First-principles data

compound & symmetry & functional & remark & result \\
\hline
paraelectric LiTaO$_3$ & - & SevenNet-0+D3(BJ) (machine-learned potential) & - & volume of the unit cell (hexagonal axes) 321.3 Å³; number of formula units Z 6 \\
FeTe$_2$O$_5$Br & P2$_1$/c, no. 14 & BLYP & it relaxed far from the starting structure & unit cell volume (72 atoms) 2238 Å³ \\